According to r2SCAN, Pb5Zr4TiO15 (Cm) has a calculated non-polar reference's band gap of 1.91 eV.